DFT results

| formula | space group | case | theory | remark | Sommerfeld constant [mJ/(mol K²)] | experiment |
|---|---|---|---|---|---|---|
| TiNbWRu | Pmmm | - | PBEsol+DMFT | - | 6.080 | - |
| Ta2Co2Al | P4/mbm | - | PBEsol+DMFT | - | 8.905 | - |
| Rh4Fe | R-3m | at 12 gigapascals | PBEsol+DMFT | - | 35.290 | - |
| Mo2IrNiGe2(001) | P-4m2 | 12.6 Å thick | PBEsol+DMFT | - | 36.108 | - |
| MoSiC2 | Pmn21 | - | PBEsol+DMFT | - | 7.316 | - |
| FeNiSe4 | P21/c | - | PBEsol+DMFT | - | 18.534 | - |
| Co | P6/mmm | - | PBEsol+DMFT | - | 22.85 | Co (P63/mmc): Sommerfeld coefficient 4.73 mJ/(mol K²) (low-temperature specific heat) |
| Mn2Fe7 | P-31m | - | PBEsol+DMFT | not the ground state | 70.128 | - |
| Co3Cu3Sn2 | Pmmm | - | PBEsol+DMFT | - | 40.800 | - |
| TaTiMoS6 | P3m1 | - | PBEsol+DMFT | - | 6.219 | - |
| SrFeSn3 | I4mm | - | PBEsol+DMFT | - | 29.810 | - |
| CoCu2In2 | P3m1 | at 16 GPa | PBEsol+DMFT | - | 11.555 | - |
| Nb5CoZn4 | P4/mmm | - | PBEsol+DMFT | - | 18.23 | - |
| Ca2Pd2CoNiP4 | C222 | - | PBEsol+DMFT | - | 27.62 | - |
| La2Ni2SiP | P-6m2 | - | PBEsol+DMFT | - | 9.858 | - |
| Co3Ga | Fm-3m | - | PBEsol+DMFT | - | 75.88 | - |
| La2NiC2 | I4/mmm | - | PBEsol+DMFT | - | 14.355 | - |
| FeSi2 | - | (110) film, about 8 Å thick | PBEsol+DMFT | - | 6.579 | - |
| V2Pt2S6TeSe | P1 | - | PBEsol+DMFT | - | 70.72 | - |
| V2Al3 | C2/m | -2% uniaxial strain parallel to [001] | PBEsol+DMFT | - | 5.795 | - |
| Ni4AgSn2Sb | I4/mmm | using the Ni4InSn2Sb cell parameters | PBEsol+DMFT | - | 15.088 | - |
| L12 TaCo3 | Pm-3m | - | PBEsol+DMFT | - | 11.492 | - |
| HfNi2Si2 | Fmmm | - | PBEsol+DMFT | - | 5.675 | - |
| RuIrGeSi | Cmmm | - | PBEsol+DMFT | - | 4.280 | - |